First-principles data

Ru₅Ni₃ (space group Im3̄m, cubic)
functional: HSE06
remark: another spin order may be lower
net magnetic moment: 3.06 μB per formula unit

Ti6Ni5Pt (space group P-1)
functional: r2SCAN
net magnetic moment: 0.00 μB per formula unit

BiB₂AsO₆ (space group P1, triclinic)
functional: r2SCAN
net magnetic moment: 0.00 μB per formula unit

TiI₃Br (space group Pc, monoclinic)
functional: r²SCAN+D4
net magnetic moment: 0.00 μB per formula unit

NiGaGe (space group R3̄m, rhombohedral)
functional: PBEsol
net magnetic moment: 0.00 μB per formula unit

Ti₆AlSb (space group Pm3̄, cubic)
functional: PBEsol
net magnetic moment: 0.00 μB per formula unit

Ti₃Pt₅ (space group Fmmm, orthorhombic)
functional: r2SCAN
net magnetic moment: 0.00 μB per formula unit

Pt₂Zr₂MoWS₁₂ (space group C2, monoclinic)
functional: TASK
remark: another spin order may be lower
net magnetic moment: 1.89 μB per formula unit

Ba3Co2O8 (space group R-3m)
functional: r²SCAN+U
net magnetic moment: 0.00 μB per formula unit

YBi3(AsO4)4 (space group P-4)
functional: r²SCAN+rVV10
net magnetic moment: 0.00 μB per formula unit

michenerite (BiPdTe)
functional: r²SCAN+rVV10
net magnetic moment: 0.00 μB per formula unit

ZrTiBr₃Cl₃ (space group P31m, trigonal)
functional: PBE
net magnetic moment: 0.34 μB per formula unit

Cu₂RhO₂F (space group P2₁/m, monoclinic)
functional: r2SCAN
net magnetic moment: 0.00 μB per formula unit

digallium pentatelluride (space group I4/m, tetragonal)
functional: r²SCAN+rVV10
net magnetic moment: 0.00 μB per formula unit

Y₂RuFeZn (space group Imm2, orthorhombic)
functional: PBEsol+SOC
remark: another spin order may be lower
net magnetic moment: 1.69 μB per formula unit

InS (space group R3m)
functional: r2SCAN
net magnetic moment: 0.00 μB per formula unit

CoSb2Te4 (space group R-3m)
functional: rev-vdW-DF2
remark: another spin order may be lower
net magnetic moment: 0.76 μB per formula unit

(SCl₃)(ICl₄) (space group P1, triclinic)
functional: HSE06+D3
net magnetic moment: 0.00 μB per formula unit

Mo2Ru7Co3 (space group Pm)
functional: r2SCAN
remark: another spin order may be lower
net magnetic moment: 3.13 μB per formula unit

CaMnF₆ (space group R3̄m, rhombohedral)
functional: PBEsol+SOC
remark: another spin order may be lower
net magnetic moment: 3.00 μB per formula unit

SrSnO₂ (space group Pmmn, orthorhombic)
functional: r²SCAN+rVV10
net magnetic moment: 0.00 μB per formula unit

CaCr₃(P₂O₇)₂ (space group P2₁/c, monoclinic)
functional: r²SCAN+U
net magnetic moment: 0.00 μB per formula unit

Na3As (space group Fm-3m)
functional: r²SCANh
net magnetic moment: 0.00 μB per formula unit

Co3Pd (space group I4/mmm)
functional: r2SCAN
net magnetic moment: 6.14 μB per formula unit